Calculated properties

Within r²SCAN+rVV10, trigonal SiO2(10-10) grown on monoclinic ScAl3N4(010) [wurtzite (11-20)] is found to have a closest atomic contact across the interface of 1.70 Å.
K12Pr10Se3S20 (space group P2) was studied in r²SCAN+rVV10 (remark: 4f moments left out), where its magnetic moment per atom equals 0.00 μB per atom.